First-principles data

When Nb2RuMo4 in R3m is calculated with DFT (PBEsol), the bulk elastic modulus is 258 GPa.
When CaAg4Al in Cmmm is calculated with r2SCAN meta-GGA, the bulk elastic modulus is 78 GPa.
We ran r2SCAN meta-GGA on MgPd4Ga3 in R3 and found that its bulk elastic modulus is 138 GPa.
When Sc2IrAgGa4 in Amm2 is calculated with r2SCAN meta-GGA, the bulk elastic modulus is 118 GPa.
We ran r2SCAN meta-GGA on Co3GaC in Pm-3m and found that its bulk elastic modulus is 252 GPa.
We ran r2SCAN meta-GGA on strontium selenite in Pnma and found that its bulk elastic modulus is 56 GPa.
We ran r2SCAN meta-GGA on La2Pd4Zn3Al in P-4m2 and found that its bulk elastic modulus is 100 GPa.
When Cu3FeO6 in Ia-3 is calculated with r²SCAN+U, the bulk elastic modulus is 176 GPa.